Task: estimate the HSE06 result for a S vacancy (V_S) in CaLaGa3S7 (P2_1) (position 2a, x/a = 0.19, y/b = 0.0, z/c = 0.11) (remark: further charges may be stable).
Answer: transition level (2+/0) above Ev 1.48 eV and transition level (2+/0) below Ec 1.85 eV

Task: estimate the HSE06 result for O vacancy in amorphous MgAl2O4 (mean over sites) (remark: this method failed its lab check; a learned potential made the glass).
Answer: double donor level (2+/+) above Ev 3.94 eV, double donor level (2+/+) below Ec 1.24 eV, donor level (+/0) above Ev 3.33 eV, donor level (+/0) below Ec 1.85 eV, transition level (2+/0) above Ev 3.63 eV and transition level (2+/0) below Ec 1.54 eV

Task: estimate the r2SCAN with HSE06 band edges result for Li on the Cd site (Li_Cd) in chalcopyrite cadmium germanium phosphide.
Answer: acceptor level (0/-) above Ev 0.02 eV and acceptor level (0/-) below Ec 1.65 eV

Task: estimate the HSE06 result for a Zn-vacancy complex (Zn_Si–V_Si) in c-silicon.
Answer: acceptor level (0/-) above Ev 0.67 eV, acceptor level (0/-) below Ec 0.47 eV, double acceptor level (-/2-) above Ev 0.95 eV and double acceptor level (-/2-) below Ec 0.19 eV

Q: What does HSE06 give for the Te self-interstitial (Te_i) in monoclinic Bi2Te2O5(TeO3)2?
A: The transition level (4+/0) above Ev is 2.17 eV, the transition level (4+/0) below Ec is 1.90 eV, the acceptor level (0/-) above Ev is 2.53 eV, the acceptor level (0/-) below Ec is 1.54 eV, the double acceptor level (-/2-) above Ev is 2.57 eV and the double acceptor level (-/2-) below Ec is 1.49 eV.

Task: estimate the HSE06 result for Sb on the Al site (Sb_Al) in ordered Ga0.5Al0.5Sb (I-42d).
Answer: double donor level (2+/+) above Ev 0.50 eV, double donor level (2+/+) below Ec 0.92 eV, donor level (+/0) above Ev 0.94 eV and donor level (+/0) below Ec 0.48 eV

Task: estimate the r2SCAN with HSE06 band edges result for Co on the Mo site (Co_Mo) in barium molybdate (P2_1/m).
Answer: donor level (+/0) above Ev 1.24 eV, donor level (+/0) below Ec 4.36 eV, acceptor level (0/-) above Ev 2.56 eV, acceptor level (0/-) below Ec 3.04 eV, double acceptor level (-/2-) above Ev 3.47 eV and double acceptor level (-/2-) below Ec 2.13 eV

Q: What does HSE06 give for Ge on Si's site next to a vacancy of N in β-Si3N4 (P63/m)?
A: The double acceptor level (-/2-) above Ev is 4.74 eV, the double acceptor level (-/2-) below Ec is 1.03 eV, the triple acceptor level (2-/3-) above Ev is 4.78 eV and the triple acceptor level (2-/3-) below Ec is 0.99 eV.

Q: What does HSE06 give for F on the Se site (F_Se) in Cd3Se2S (Cc) (position 4a, x/a = 0.38, y/b = 0.25, z/c = 0.63)?
A: The donor level (+/0) above Ev is 1.67 eV and the donor level (+/0) below Ec is 0.02 eV.

Q: What does HSE06 give for N on the O site (N_O) in α-quartz germanium dioxide?
A: The acceptor level (0/-) above Ev is 3.49 eV and the acceptor level (0/-) below Ec is 1.97 eV.

Task: estimate the DD-RSH-CAM result for H at an interstitial site (H_i) in SrLa2O4 (Fd-3m).
Answer: transition level (+/-) above Ev 4.84 eV and transition level (+/-) below Ec 1.75 eV

Task: estimate the HSE06 result for Si on In's site in ZnInGaO4 (R3m) (remark: further charges may be stable).
Answer: donor level (+/0) above Ev 3.00 eV and donor level (+/0) below Ec 0.03 eV

Q: What does HSE06 give for Sb on the O site (Sb_O) in anti-K2NiF4-type Ca4Sb2O?
A: The triple donor level (3+/2+) above Ev is 0.74 eV, the triple donor level (3+/2+) below Ec is 0.80 eV, the double donor level (2+/+) above Ev is 0.76 eV, the double donor level (2+/+) below Ec is 0.78 eV, the transition level (+/-) above Ev is 0.78 eV and the transition level (+/-) below Ec is 0.76 eV.

Q: What does r2SCAN with HSE06 band edges give for a S vacancy (V_S) in HgZn2S3 (Fdd2) (Wyck. 16b, frac. coords. 0.02 0.42 0.62) (remark: further charges may be stable)?
A: The transition level (2+/0) above Ev is 0.85 eV and the transition level (2+/0) below Ec is 1.26 eV.

Task: estimate the r2SCAN with HSE06 band edges result for Li on Ca's site in Ca4GeN4 (P21/c) (site 4e at 0.42 0.24 0.46).
Answer: transition level (3+/0) above Ev 0.65 eV, transition level (3+/0) below Ec 1.81 eV, acceptor level (0/-) above Ev 0.68 eV and acceptor level (0/-) below Ec 1.78 eV

Task: estimate the r2SCAN+rVV10 with HSE06 band edges result for Li on the Hg site (Li_Hg) in HgCd2SeS2 (Cmc2_1) (remark: further charges may be stable).
Answer: acceptor level (0/-) above Ev 0.10 eV and acceptor level (0/-) below Ec 1.29 eV